[DFT-r2SCAN] Mn2Ni9Bi (P4/mmm): Fermi-level DOS including spin-orbit effects = 0.52 per eV per atom